Computed values

When F6 Fr2 Th1 (space group P6̄2m) is calculated with r²SCAN shifted to the HSE06 gap, the n(0) is 1.59, the electronic part of the relative permittivity (ε_el) is 2.53, the refractive index at a wavelength of 589 nm is 1.60, the optical anisotropy Δn in the long-wavelength limit is 0.016, the optical birefringence at 589 nm is 0.017 and the Abbe value is 82.

When Cd1 Cl8 In6 (space group R3̄) is calculated with r²SCAN+rVV10 shifted to the HSE06 gap, the n(0) is 2.21, the electronic part of the relative permittivity (ε_el) is 4.90, the refractive index at a wavelength of 589 nm is 2.38, the optical anisotropy Δn in the long-wavelength limit is 0.075, the optical birefringence at 589 nm is 0.135 and the Abbe value is 8.9.

When Fe1 Ge1 S1 (space group P2₁/c) is calculated with r²SCAN shifted to the HSE06 gap, the n(0) is 4.03, the electronic part of the relative permittivity (ε_el) is 16.2, the refractive index at a wavelength of 589 nm is 5.02, the optical anisotropy Δn in the long-wavelength limit is 0.249, the optical birefringence at 589 nm is 0.652 and the threshold energy for direct absorption of 1 per micrometer is 1.54 eV.

When Nd₂(SO₄)₃ (neodymium(III) sulfate) (space group C2/c) is calculated with r²SCAN shifted to the HSE06 gap, the n(0) is 1.65, the electronic part of the relative permittivity (ε_el) is 2.73, the refractive index at a wavelength of 589 nm is 1.67, the optical anisotropy Δn in the long-wavelength limit is 0.026, the optical birefringence at 589 nm is 0.027 and the Abbe value is 67.